Simulation summary

Within MVS, hexagonal Co3Zn in P-6m2, hexagonal (remark: another spin order may be lower) is found to have a magnetic moment of 5.24 μB per formula unit. tetragonal KAuCl3 in I4/mmm, tetragonal was studied in r2SCAN+rVV10, where its magnetic moment equals 0.00 μB per formula unit. Within r2SCAN meta-GGA, monoclinic Na10TaGaP6 in Cm, monoclinic is found to have a magnetic moment of 0.00 μB per formula unit. AuIrO4 in P21/c was studied in r2SCAN+rVV10, where its magnetic moment equals 0.00 μB per formula unit. Within r2SCAN meta-GGA, tetragonal Nd3W2N6 in I4/mmm, tetragonal (remark: 4f moments left out) is found to have a magnetic moment of 0.00 μB per formula unit. trigonal CaAg2S2 in P-3m1, trigonal was studied in r2SCAN meta-GGA, where its magnetic moment equals 0.00 μB per formula unit. Nb5Ge3 in I4/mcm was studied in r2SCAN meta-GGA, where its magnetic moment equals 0.00 μB per formula unit. Within r2SCAN+rVV10, monoclinic PdGa2S4 in P21/c, monoclinic is found to have a magnetic moment of 0.00 μB per formula unit.